Calculated properties

Task: estimate the PBEsol result for Rb<sub>2</sub>KCu<sub>3</sub>Bi<sub>2</sub> (R-3m, no. 166).
Answer: extinction coefficient k at 193 nm 1.514